DFT results

DFT (r2SCAN) predicts that RhNi3La2Ge4 (space group P-4m2) has an intraband plasma frequency of 3.80 eV, a square root of the mean-square Fermi velocity of 4.15 ×10⁵ m/s, a ρ0 × λ of 15.1 ×10⁻¹⁶ Ω m², a smallest intraband plasma frequency of 2.20 eV, a maximum Drude plasma frequency of 4.39 eV and a resistivity × MFP along the best axis of 11.4 ×10⁻¹⁶ Ω m².
HSE06 + SOC predicts that free holes in AgLa3SiS7 (space group P63) has a thermoelectric power (TEP) at 600 K with doping of 1e+18 per cubic centimetre of 698 uV/K, a thermoelectric power (TEP) at 600 K with doping of 1e+19 per cubic centimetre of 500 uV/K, a thermoelectric power (TEP) at 600 K with doping of 1e+20 per cubic centimetre of 305 uV/K and a thermoelectric power (TEP) at 600 K with doping of 1e+21 per cubic centimetre of 123 uV/K.
DFT (r2SCAN) predicts that Ga2CdSeS3 (space group P1) has a ΔE(VB1–VB2) of 0.01 eV.
r2SCAN+rVV10 with HSE06 band edges gives Te vacancy in rock-salt SrTe (space group Fm-3m) (remark: further charges may be stable) a full width at half maximum of the emission band at 300 K for electron capture at charge +2 of 0.34 eV.
DFT (r2SCAN) predicts that LaMgAuGe2 (space group I-4m2) has an elastic constant C11 of 148 GPa, an elastic constant C12 of 42.3 GPa, an elastic constant C13 of 61.4 GPa, an elastic constant C33 of 110 GPa, an elastic constant C44 of 23.6 GPa and an elastic constant C66 of 35.9 GPa.
r2SCAN+rVV10 with HSE06 band edges gives a carbon-for-arsenic substitution in Ga3CuAs2Te2 (space group P-4m2) (in the growth limit that most favours this defect) a defect formation energy at mid-gap of 1.77 eV.
rSCAN predicts that TiRb2BrCl5 (space group I4mm) (remark: doubtful: it includes the strain energy of another functional's geometry) has a Rb2TiBr6–Rb2TiCl6 mixing energy (Fm-3m endmembers as reference) of 2.818 meV per atom.
r2SCAN+rVV10 predicts that Ta2GaC(0001) (P63/mmc) on BN(110) (F-43m) (remark: this method failed a lab check: work of separation) has a work per unit area to separate the interface into two free surfaces of 3.76 J/m^2.
rev-vdW-DF2 predicts that ZrS2 (space group P63mc) (biaxially strained by +0.5% in the (0001) plane) has a CBM effective mass of 0.67 mₑ.
DFT (r2SCAN) gives the (001) face of NbTi2O5 (space group C2/m) a surface energy per unit area of 1.01 J/m^2.
MACE-MPA-0 (machine-learned potential) gives Ti4AgAl5 (space group P4/mmm) a minimum optical phonon frequency ω_min at the Γ point (imaginary modes negative) of 54.24 cm⁻¹.
hybrid DFT (HSE06) predicts that the (001) face of Ba5Sb2OSe (space group P4/mmm) (Ba termination above Sb, from the bulk band edges) has a surface electron affinity (EA) of 2.10 eV.